Computed values

With PBEsol, we obtain for cubic Lu-Tb-Mn compound LuTbMn4 [F-43m] a volume of the conventional unit cell (24 atoms) of 348.1 Å³ and a volume per atom of 14.51 Å³.